VW4Mo [P-3m1, no. 164] by r²SCAN -> colour CIELAB (L*) 79, colour CIELAB (a*) 2, colour CIELAB (b*) 1, colour CIELAB (C*) 2
Zn4HfSnO8 [P2/m, no. 10], neutral missing O atom (V_O) (next to 2 Hf and 2 Zn), 28-atom cell, from the pure elements by LDA (remark: doubtful: it includes the strain energy of another functional's geometry) -> formation energy 5.99 eV
Pt2CdCu [P4mm] by r²SCAN+rVV10 -> density of states within about 0.2 eV of the Fermi level 0.444 states/eV per atom, mean Fermi velocity 7.368 10⁵ m/s
Li2AgIn [F-43m] by LDA -> density of states within about 0.2 eV of the Fermi level 0.327 states/eV per atom, mean Fermi velocity 10.20 10⁵ m/s
Cu2IrO5 [C2/c, no. 15] by HSE06 -> theoretical band gap 0.46 eV
Cs2Fe2Br7 [Cm, no. 8] by HSE06 -> sizes of the largest moments within atomic spheres (Fe) 3.91 μB, sizes of the largest moments within atomic spheres (Br) 0.14 μB
hexagonal PuGa3 by r²SCAN -> net magnetic moment 0.00 μB per atom
P4/nmm LaOF(100) on Pnma Sr3GeO(100) by r²SCAN+rVV10 -> work of separation 1.25 J/m², shortest distance across 2.37 Å, interface dipole -0.75 eV
MnNi2Pt8 [C2/m, no. 12] by r²SCAN -> site moments (Mn) 4.04 μB, site moments (Ni) 1.08 μB
AuSbN2 [I-42d, no. 122], (213) surface by r²SCAN (remark: perhaps lowered by a distortion) -> surface energy 0.24 J/m²
CaMn2O4 [Cmcm, no. 63] by r²SCAN+U -> formation energy -2.42 eV per atom
Sr4BiO7 [P21, no. 4] by r²SCAN -> volume 16.2 Å³ per atom
Ba2Ge2Te5 [Pna21, no. 33] by r²SCAN+rVV10 -> volume 34.3 Å³ per atom
Sr4GeP4 [P-43n, no. 218] by r²SCAN+rVV10 -> distance to the next valence band 0.00 eV
BaAuIn2Al [I4mm] by r²SCAN -> elastic constant (C11) 93.0 GPa, elastic constant (C12) 25.8 GPa, elastic constant (C13) 46.2 GPa, elastic constant (C33) 88.4 GPa, elastic constant (C44) 36.9 GPa, elastic constant (C66) 29.2 GPa
NaMnF3 [R3c, no. 161] by r²SCAN with spin–orbit coupling -> magnetic anisotropy constant -0.016 MJ/m³, magnetic anisotropy energy -0.0064 meV per magnetic atom
NaTl-type LiCd [Fd-3m, no. 227] by r²SCAN -> resistivity at 300 K of a square wire 8 nm wide in r2SCAN, with any correction for spin-orbit coupling 20.3 μΩ cm, Drude lifetime of the electrons at 300 K in r2SCAN, with any correction for spin-orbit coupling 10.6 fs, phonon-limited resistivity at 77 K by Ziman's formula 1.44 μΩ cm, plasma energy in r2SCAN, with any correction for spin-orbit coupling 7.47 eV, rise of the phonon-limited resistivity with temperature at 300 K in r2SCAN, with any correction for spin-orbit coupling 0.364 % per K, ratio of the highest to the lowest resistivity by direction in r2SCAN, with any correction for spin-orbit coupling 1.00
ordered SrTe0.25S0.75 [Pm-3m, no. 221] by PBEsol -> hole mass (harmonic mean over directions) 0.402 m_e, shear modulus (Hill average) 29.93 GPa, Young's modulus (Hill average) 73.95 GPa, highest zone-centre vibration of the computed cell 194.8 cm⁻¹, energy of mixing from SrS and SrTe in the Fm-3m structure 84.30 meV/atom, Poisson's ratio (Hill average) 0.235
SbO(PO4) [C2/c, no. 15], (11-1) surface, terminated by half a layer of Sb, with O beneath by r²SCAN -> outer atoms move out from slab middle (Sb) -0.03 Å
Ta2NbIr [P42/mmc, no. 131] by SevenNet-l3i5 (machine-learned potential) -> lowest optical phonon at the zone centre (negative if imaginary) 16.77 cm⁻¹
tetragonal GeP [I4mm, no. 107], (101) surface, Ge-terminated, with P beneath and, on the other side, P-terminated, with Ge beneath by r²SCAN -> mean surface energy 0.34 J/m², mean tensile surface stress averaged over directions 1.1 N/m
BaCrIO6 [P312] by r²SCAN -> field gradient Vzz (O) 13.1 ×10²¹ V/m², field gradient's asymmetry (O) 0.36, quadrupole coupling size (O) 8.13 MHz, highest NQR line (O) 2.38 MHz
Mg2SnSiN4 [I-42m], neutral Sn vacancy, Sn-rich by r²SCAN -> formation energy 6.67 eV
Fe2NiTe2 [Ibam, no. 72] by rVV10 -> net magnetic moment 0.99 μB per atom